{"formula": "La2O2(SO4)", "sg": "C2/c", "case": "(001) surface, ending in La over O", "xc": "r2SCAN", "filled surface-state position with respect to the VB maximum [eV]": 0.23, "average surface stress (fxx + fyy)/2 (positive in tension) [N/m]": 0.4}